Within r2SCAN with HSE06 band edges, Li on the Zn site in monoclinic Bi₆ZnO₇(PO₄)₂ (C2, #5) (under the most favorable growth conditions for the defect) is found to have an E_form (EF at midgap) of 0.08 eV. Se on the Zn site in cubic ordered Cd₀.₁₂₅Zn₀.₈₇₅Se (F4̄3m, #216) (at (0.0, 0.25, 0.25), Wyckoff 24g, synthesis conditions most conducive to this defect) was studied in r2SCAN with HSE06 band edges (remark: further charges may be stable), where its E_form (EF at midgap) equals 1.59 eV. Interstitial H in orthorhombic CoPSe (Pbca, #61) (under the most favorable growth conditions for the defect) was studied in r2SCAN with HSE06 band edges, where its E_form (EF at midgap) equals 1.68 eV. Within r2SCAN with HSE06 band edges, Sr on the Sn site in tetragonal perovskite SrSnO₃ (under the most favorable growth conditions for the defect) (remark: further charges may be stable) is found to have an E_form (EF at midgap) of 3.70 eV. Se on P's site in CdP2 (Pna21) (site 4a at 0.01 0.73 0.15, in the growth that favours it most) was studied in r2SCAN with HSE06 band edges (remark: further charges may be stable), where its E_form (EF at midgap) equals 1.50 eV. A vacant O site in orthorhombic Na₂PdO₂ (Immm, #71) (under the most favorable growth conditions for the defect) was studied in r2SCAN with HSE06 band edges, where its E_form (EF at midgap) equals 1.15 eV. The Te self-interstitial in orthorhombic Sc₂Te₃ (Fddd, #70) (under the most favorable growth conditions for the defect) was studied in r2SCAN+rVV10 with HSE06 band edges (remark: further charges may be stable), where its E_form (EF at midgap) equals 1.89 eV. F on Se's site in Cu2CdGeSeS3 (Cm) (in the growth that favours it most) was studied in r2SCAN with HSE06 band edges (remark: further charges may be stable), where its E_form (EF at midgap) equals 1.17 eV. Zr on Sc's site in KScO2 (R-3m) (in the growth that favours it most) was studied in r2SCAN with HSE06 band edges (remark: further charges may be stable), where its E_form (EF at midgap) equals -1.20 eV. A vacant S site in cubic IrPS (P2₁3, #198) (under the most favorable growth conditions for the defect) was studied in r2SCAN with HSE06 band edges, where its E_form (EF at midgap) equals 2.96 eV. Within r2SCAN+rVV10 with HSE06 band edges, F on the Te site in tetragonal Ag₂GaAlTe₄ (I4̄, #82) (under the most favorable growth conditions for the defect) is found to have an E_form (EF at midgap) of 2.30 eV. Within r2SCAN with HSE06 band edges, Li on the Cd site in monoclinic BiCdS₂Br (C2/m, #12) (2c position, (x, y, z) = (0, 0, 0.5), growth chemical potentials minimizing the defect's E_form) (remark: further charges may be stable) is found to have an E_form (EF at midgap) of 0.35 eV. Within r2SCAN with HSE06 band edges, interstitial H in monoclinic SrP₃ (C2/m, #12) (under the most favorable growth conditions for the defect) (remark: further charges may be stable) is found to have an E_form (EF at midgap) of 1.37 eV. Within r2SCAN with HSE06 band edges, N on Al's site in Ga3AlN4 (Cm) (in the growth that favours it most) is found to have an E_form (EF at midgap) of 9.01 eV. Within r2SCAN with HSE06 band edges, C on the As site in tetragonal CuGa₂AsSe₂ (I4̄m2, #119) (under the most favorable growth conditions for the defect) is found to have an E_form (EF at midgap) of 1.68 eV. F on the O site in trigonal AlSnSbO₆ (P3̄1c, #163) (under the most favorable growth conditions for the defect) was studied in r2SCAN with HSE06 band edges, where its E_form (EF at midgap) equals -0.22 eV. Rh on the Zn site in wurtzite ZnO (P6₃mc, #186) (under the most favorable growth conditions for the defect) was studied in r2SCAN with HSE06 band edges, where its E_form (EF at midgap) equals 2.12 eV. Si on the As site in zinc-blende InAs (under the most favorable growth conditions for the defect) was studied in r2SCAN+rVV10 with HSE06 band edges, where its E_form (EF at midgap) equals 1.08 eV. Within r2SCAN with HSE06 band edges, Tb on the Ca site in monoclinic BaCa(CO₃)₂ (P2₁/m, #11) (under the most favorable growth conditions for the defect) is found to have an E_form (EF at midgap) of 0.65 eV. Within r2SCAN with HSE06 band edges, interstitial H in stannite Cu₂ZnSiS₄ (I4̄2m, #121) (under the most favorable growth conditions for the defect) is found to have an E_form (EF at midgap) of 2.07 eV. Co on Ga's site in GaAlP2 (I-42d) (in the growth that favours it most) was studied in r2SCAN with HSE06 band edges, where its E_form (EF at midgap) equals 1.42 eV. Dy on the Cd site in tetragonal ordered Cd₀.₅Zn₀.₅Se (P4̄m2, #115) (under the most favorable growth conditions for the defect) was studied in r2SCAN+rVV10 with HSE06 band edges, where its E_form (EF at midgap) equals 0.75 eV. Al on the Zn site in monoclinic RbZn₄(BO₃)₃ (P2/c, #13) (at (0.21, 0.33, 0.56), Wyckoff 4g, synthesis conditions most conducive to this defect) was studied in r2SCAN with HSE06 band edges, where its E_form (EF at midgap) equals -0.16 eV. Within r2SCAN+rVV10 with HSE06 band edges, interstitial H in AgHg2AlTe4 (I-42m) (in the growth that favours it most) is found to have an E_form (EF at midgap) of 1.46 eV. The Be self-interstitial in tetragonal MgBeSe₂ (I4̄2d, #122) (under the most favorable growth conditions for the defect) was studied in r2SCAN with HSE06 band edges, where its E_form (EF at midgap) equals 2.02 eV. Within r2SCAN with HSE06 band edges, Ni on the Al site in tetragonal Ag₂AlBS₄ (I4̄, #82) (under the most favorable growth conditions for the defect) is found to have an E_form (EF at midgap) of -0.05 eV. A vacant Ba site in double perovskite Ba₂MgWO₆ (Fm3̄m, #225) (under the most favorable growth conditions for the defect) was studied in r2SCAN with HSE06 band edges (remark: further charges may be stable), where its E_form (EF at midgap) equals 1.50 eV. A vacant Si site in hexagonal WSi₂ (under the most favorable growth conditions for the defect) was studied in r2SCAN with HSE06 band edges (remark: further charges may be stable), where its E_form (EF at midgap) equals -0.81 eV. Within r2SCAN with HSE06 band edges, Zr on the Er site in monoclinic ErMoO₄Cl (C2/m, #12) (under the most favorable growth conditions for the defect) (remark: further charges may be stable) is found to have an E_form (EF at midgap) of 0.26 eV. F on S's site in marcasite FeS2 (Pnnm) (in the growth that favours it most) was studied in r2SCAN with HSE06 band edges, where its E_form (EF at midgap) equals 2.03 eV. As on the Si site in sillenite-type Bi₁₂SiO₂₀ (under the most favorable growth conditions for the defect) was studied in r2SCAN with HSE06 band edges, where its E_form (EF at midgap) equals -0.76 eV. N on the Te site in cubic ordered ZnTe₀.₇₅Se₀.₂₅ (P4̄3m, #215) (under the most favorable growth conditions for the defect) was studied in r2SCAN+rVV10 with HSE06 band edges, where its E_form (EF at midgap) equals 1.55 eV.